Calculated properties

GeSe (Cmc21) by HSE06 with spin-orbit coupling => calculated band gap 1.33 eV; vs experimental value: GeSe (orthorhombic): band gap 1.2 eV (approximate value)
monoclinic CaF5Ni (P21/c, monoclinic) by HSE06 => calculated band gap 3.51 eV